First-principles data

We ran DFT (r2SCAN) on Ba3Ga2Al4 [C2/m] and found that its elastic constant (C44) is 31.6 GPa, its elastic constant (C55) is 22.3 GPa, its elastic constant (C66) is 20.1 GPa, its elastic constant (C15) is 1.5 GPa, its elastic constant (C25) is -7.6 GPa and its elastic constant (C35) is 1.0 GPa.
We ran hybrid DFT (HSE06) on La2Al2Se [C2/m] and found that its calculated band gap is 0.0 eV.